First-principles data

CdPdPt2O6 (Cmmm), Hg substituting for Cd, 1 in 4
functional: r²SCAN
calculated maximum bandgap in the neighbourhood of the Fermi energy: 0.677 eV
calculated energy separation between the highest filled and lowest empty states: 0.677 eV